When Mg6SnSiNF [F-43m] is calculated with DFT-r2SCAN, the calculated density is 3.297 g/cm^3, the mean distance to the closest neighbouring atom is 2.302 angstrom, the a-axis lattice constant is 8.689 angstrom and the average Mg-site bond length (2 nearest neighbors) is 2.172 angstrom. When the hexagonal Al5C3N(0001)/hexagonal ZnO(11-20) interface, coincidence cell 3 is calculated with r2SCAN+rVV10, the ideal work of separation is 1.55 J m⁻², the smallest cross-interface atomic separation is 1.83 angstrom and the dipole-induced potential shift at the interface is -0.634 eV. When BaPdAuSb2 [#11] is calculated with r2SCAN+rVV10, the CIELAB lightness L* is 71, the a* coordinate in CIELAB color space is 1, the b* (CIELAB color) is 0.00 and the C* value in CIELAB color space is 1. When ErRu2Ge2 [#139] is calculated with DFT-r2SCAN, the shear modulus is 64.4 GPa, the Young's modulus is 169 GPa, the Poisson ratio (ν) is 0.31, the calculated density is 9.83 g/cm^3, the B is 152 GPa and the universal anisotropic index is 0.21. We ran DFT-r2SCAN on YScCu2 [#123] and found that its CIELAB lightness L* is 71, its a* coordinate in CIELAB color space is -4, its b* (CIELAB color) is 10 and its C* value in CIELAB color space is 11. When Pt8Ni [#139] is calculated with rMS-RPBEl (remark: doubtful: it includes the strain energy of another functional's geometry), the ΔH_f is -0.04 eV per atom. When Pb6As2PI3 [#12] is calculated with r2SCAN+rVV10, the ⟨V_Bader⟩(Pb) is 27.7 Å3, the ⟨V_Bader⟩(As) is 30.8 Å3, the ⟨V_Bader⟩(P) is 28.5 Å3 and the ⟨V_Bader⟩(I) is 43.2 Å3. When W4PCl11 [#1] is calculated with r2SCAN+U+rVV10, the hull distance is 94 meV per atom and the calculated density is 4.82 g/cm^3. When AgAlSiSe4 [I-4] is calculated with DFT-HSE06, the computed E_gap is 3.15 eV. We ran r2SCAN+rVV10 on the cubic V3Sb(110)/cubic LaS(100) interface and found that its ideal work of separation is 2.59 J m⁻², its smallest cross-interface atomic separation is 2.33 angstrom and its work function of the film minus that of the substrate is 1.78 eV. We ran DFT-r2SCAN on Fe3ZnSb8 [#10] and found that its bulk resistivity times mean free path along the axis where the product is largest is 67.9 ×10⁻¹⁶ Ω m² and its transport spin polarisation is 16 %. When Hf2PtAl2 [#127] is calculated with DFT-r2SCAN, the D(E) averaged from about 0.4 eV below to about 0.4 eV above E_F is 0.357 states/eV per atom. When ordered TiPdSn0.5Ge0.5 [#6] is calculated with DFT-HSE06, the computed E_gap is 0.82 eV. We ran PET-OMat-S (machine-learned potential) on Zr2TiRh3 [#71] (remark: without LO-TO splitting) and found that its ω_max(Γ) is 256 1/cm. When BiCu2Br6 [#2] is calculated with r2SCAN+U+rVV10, the maximum local spin magnetic moment μ_spin within a sphere is 0.26 μ_B. We ran r2SCAN+D3(BJ) on C4H8N2O2Se [#2] (-1.5% uniaxial strain along [010]) (remark: doubtful) and found that its hole effective mass m_h* harmonically averaged over directions is 3.549 m₀.